{"compound": "KCu3As2", "space_group": "C2/m", "method": "phonons alone in r²SCAN, at 300 K", "mean free path of electrons at 300 K in r2SCAN, with any correction for spin-orbit coupling [nm]": 5.4, "phonon-limited resistivity at 300 K in r2SCAN, with any correction for spin-orbit coupling [μΩ cm]": 37.06}